crystal & space group & theory & work of adhesion to Ag(001) by r2SCAN+rVV10 [J/m²] & energy of the interface with Ag(001) by r2SCAN+rVV10 [J/m²] & wetting ratio with Ag(001) by r2SCAN+rVV10 \\
\hline
ScCuSeS & C2/m, #12 & r2SCAN+rVV10 & 0.78 & 0.95 & 0.31 \\